Simulation summary

r2SCAN predicts that YFeAl2 (space group Cmcm) has a 4d orbital population per Y atom (occupied states) of 2.2, an yttrium 4d band centre (filled states only, Fermi level at zero) of -2.13 eV, a 3d orbital population per Fe atom (occupied states) of 6.8, an iron 3d band centre (filled states only, Fermi level at zero) of -2.46 eV, a 3p orbital population per Al atom (occupied states) of 2.3 and an aluminum 3p band centre (filled states only, Fermi level at zero) of -2.71 eV.
r2SCAN+rVV10 gives C17H11BCl2F2N2O2 (space group P-1) a 2p orbital population per F atom (occupied states) of 5.5 and an occupied F 2p band centre relative to the VBM of -4.72 eV.
r2SCAN gives Rh5Ir (space group P4/mmm) a 4d orbital population per Rh atom (occupied states) of 8.1, a rhodium 4d band centre (filled states only, Fermi level at zero) of -3.17 eV, a 5d orbital population per Ir atom (occupied states) of 7.8 and an iridium 5d band centre (filled states only, Fermi level at zero) of -3.84 eV.
r2SCAN gives Y3ONTe2 (space group Pnma) a 5s orbital population per Te atom (occupied states) of 1.7, an occupied Te 5s band centre relative to the VBM of -10.58 eV, a 5p orbital population per Te atom (occupied states) of 4.7 and an occupied Te 5p band centre relative to the VBM of -2.10 eV.
r2SCAN predicts that Sc2MgNi3 (space group P4/mmm) has a 3d orbital population per Sc atom (occupied states) of 2.0, a scandium 3d band centre (filled states only, Fermi level at zero) of -2.20 eV, a 3d orbital population per Ni atom (occupied states) of 8.9 and a nickel 3d band centre (filled states only, Fermi level at zero) of -1.95 eV.
r2SCAN gives Au2F5 (space group P-1) a 5d orbital population per Au atom (occupied states) of 8.9, an occupied Au 5d band centre relative to the VBM of -3.03 eV, a 2p orbital population per F atom (occupied states) of 5.6 and an occupied F 2p band centre relative to the VBM of -4.21 eV.
r2SCAN gives Y2ScCu6 (space group P6/mmm) a 4d orbital population per Y atom (occupied states) of 2.3, an yttrium 4d band centre (filled states only, Fermi level at zero) of -2.42 eV, a 3d orbital population per Sc atom (occupied states) of 1.8, a scandium 3d band centre (filled states only, Fermi level at zero) of -1.97 eV, a 3d orbital population per Cu atom (occupied states) of 9.7 and a copper 3d band centre (filled states only, Fermi level at zero) of -3.25 eV.
r2SCAN predicts that CaRhPd (space group Imma) has a 4d orbital population per Rh atom (occupied states) of 8.5, a rhodium 4d band centre (filled states only, Fermi level at zero) of -2.08 eV, a 4d orbital population per Pd atom (occupied states) of 9.4 and a palladium 4d band centre (filled states only, Fermi level at zero) of -3.08 eV.
r2SCAN+rVV10 predicts that Ba8As3PCl4 (space group R-3m) has a 3p orbital population per P atom (occupied states) of 5.0, an occupied P 3p band centre relative to the VBM of -0.40 eV, a 3p orbital population per Cl atom (occupied states) of 5.8 and an occupied Cl 3p band centre relative to the VBM of -4.66 eV.
r2SCAN predicts that CuTaF6 (space group I4/m) has a 3d orbital population per Cu atom (occupied states) of 9.8, an occupied Cu 3d band centre relative to the VBM of -0.42 eV, a 5d orbital population per Ta atom (occupied states) of 2.1, an occupied Ta 5d band centre relative to the VBM of -8.49 eV, a 2p orbital population per F atom (occupied states) of 5.5 and an occupied F 2p band centre relative to the VBM of -7.18 eV.
r2SCAN+rVV10 gives Fr3RbS2 (space group P-4m2) a 4p orbital population per Rb atom (occupied states) of 6.0, an occupied Rb 4p band centre relative to the VBM of -11.32 eV, a 3p orbital population per S atom (occupied states) of 5.4 and an occupied S 3p band centre relative to the VBM of -0.46 eV.
r2SCAN+U gives BaCo2(AsO4)2 (space group P-1) a 4p orbital population per As atom (occupied states) of 1.2, an occupied As 4p band centre relative to the VBM of -5.22 eV, a 2p orbital population per O atom (occupied states) of 5.1 and an occupied O 2p band centre relative to the VBM of -2.97 eV.
r2SCAN+rVV10 gives Ba3CeTe7 (space group Imm2) a 5p orbital population per Ba atom (occupied states) of 6.0, an occupied Ba 5p band centre relative to the VBM of -12.94 eV, a 5d orbital population per Ce atom (occupied states) of 2.2, a 4f orbital population per Ce atom (occupied states) of 1.1, an occupied Ce 4f band centre relative to the VBM of -0.61 eV and a 5s orbital population per Te atom (occupied states) of 1.8.
r2SCAN predicts that Y2Co2In3 (space group C2/m) has a 5p orbital population per In atom (occupied states) of 2.4 and an indium 5p band centre (filled states only, Fermi level at zero) of -2.86 eV.
r2SCAN predicts that IrCu2Ga8 (space group C2/m) has a 5d orbital population per Ir atom (occupied states) of 8.1, an iridium 5d band centre (filled states only, Fermi level at zero) of -3.36 eV, a 3d orbital population per Cu atom (occupied states) of 9.7, a copper 3d band centre (filled states only, Fermi level at zero) of -3.46 eV, a 4s orbital population per Ga atom (occupied states) of 1.1 and a gallium 4s band centre (filled states only, Fermi level at zero) of -6.44 eV.
r2SCAN+U gives Na2PbNpI8 (space group P2/m) a 5p orbital population per I atom (occupied states) of 5.3 and an occupied I 5p band centre relative to the VBM of -1.65 eV.